Calculated properties

Crystal, Symmetry, Functional, Main EELS peak energy (TDDFT) [eV]
type-II clathrate Si, Fd-3m, time-dependent r2SCAN, 15.3